Computed values

- monoclinic YbHO<sub>2</sub>: DFT-HSE06 cell volume V (8 atoms) 82.01 Å³
- Ba2ZrTiO6 [Fm-3m]: AM05 unit-cell volume (40 atoms) 543.1 Å³, volume per atom 13.58 Å³